Calculated properties

Calculations on MgAgGa2 (#15) with r²SCAN yield a plasma frequency of 6.27 eV, a rms Fermi velocity of 9.62 ×10⁵ m/s, a resistivity times mean free path of 12.7 ×10⁻¹⁶ Ω m², a lowest plasma frequency of 5.71 eV, a highest plasma frequency of 7.04 eV and a resistivity times mean free path along best axis of 10.6 ×10⁻¹⁶ Ω m². With HSE, we obtain for C16H14O5 (#2) a calculated least direct gap of 2.61 eV and a calculated band gap with spin-orbit coupling of 2.48 eV. With r²SCAN, we obtain for LaYPt2Ge4 (#71) a colour CIELAB (L*) of 74, a colour CIELAB (a*) of 0.00, a colour CIELAB (b*) of 0.00 and a colour CIELAB (C*) of 0.00. With rVV10, we obtain for AgYTe2 (#160) a lowest optical phonon at the zone centre (negative if imaginary) of 22.92 cm⁻¹.